Computed values

- CuRh<sub>2</sub>Ge [Fm-3m, No. 225]: r²SCAN G 78.2 GPa, E 210 GPa, Poisson coefficient 0.34, density 10.9 g/cc, B 226 GPa, universal anisotropy index A^U 0.27
- C6H11N7O4 [P-1]: r²SCAN+rVV10 elastic tensor component C<sub>24</sub> -3.4 GPa, elastic tensor component C<sub>25</sub> 1.2 GPa, elastic tensor component C<sub>26</sub> -7.6 GPa, elastic tensor component C<sub>34</sub> 4.8 GPa, elastic tensor component C<sub>35</sub> 7.1 GPa, elastic tensor component C<sub>36</sub> -7.1 GPa
- Rh<sub>2</sub>SrGe<sub>2</sub> [I4/mmm, No. 139]: r²SCAN rhodium 4d occupation number per atom 8.4, E<sub>F</sub>-referenced center of mass of the occupied Rh 4d partial DOS -3.01 eV, germanium 4s occupation number per atom 1.5, E<sub>F</sub>-referenced center of mass of the occupied Ge 4s partial DOS -9.16 eV, germanium 4p occupation number per atom 2.9, E<sub>F</sub>-referenced center of mass of the occupied Ge 4p partial DOS -3.50 eV
- (100)-oriented orthorhombic Sr<sub>2</sub>Si surface, top layer Sr, then Sr and 2 Si, from the bulk band edges: HSE06 E<sub>vac</sub> − E<sub>CBM</sub> 1.53 eV
- BaNiP2O7 [P-1], at 600 K: r²SCAN+U a-axis phonon thermal conductivity κ<sub>ph</sub> 1.9 W/(m K), lattice contribution to the b-axis thermal conductivity 0.89 W/(m K), κ<sub>ph</sub> ∥ c 1.2 W/(m K)
- Cu<sub>2</sub>RbF<sub>4</sub> [I4<sub>1</sub>/a, No. 88]: r²SCAN net spin moment 0.14 μB per atom
- AlZn<sub>5</sub>Ni<sub>6</sub> [P2/m, No. 10]: r²SCAN volume per atom 11.6 Å^3/atom
- Pr2GeP [P21/c]: HSE06 ΔH<sub>f</sub> -1.24 eV per atom